First-principles data

At the band alignment in G0W0 (on r2SCAN's bands) level, the (110) surface plane of LiMg2GaS4 in I-42m shows a G0W0 ionization potential of the most stable surface of 8.02 eV and a surface G0W0 electron affinity of 2.73 eV.
At the band alignment in G0W0 (on r2SCAN's bands) level, the (010) surface plane of HgCd2Te3 in Cc shows a G0W0 ionization potential of the most stable surface of 6.06 eV and a surface G0W0 electron affinity of 5.01 eV.
According to band alignment in G0W0 (on r2SCAN's bands), the (010) surface plane of Ba2MgO3 in C2/c has a G0W0 ionization potential of the most stable surface of 4.42 eV and a surface G0W0 electron affinity of -1.33 eV.
According to band alignment in G0W0 (on r2SCAN's bands), the (001) surface of orthorhombic Ba2SiO4 in Pnma has a G0W0 ionization potential of the most stable surface of 5.84 eV and a surface G0W0 electron affinity of -1.68 eV.
At the band alignment in G0W0 (on r2SCAN's bands) level, the (11-20) surface plane of LuGaO3 in P63cm shows a G0W0 ionization potential of the most stable surface of 7.90 eV and a surface G0W0 electron affinity of 2.65 eV.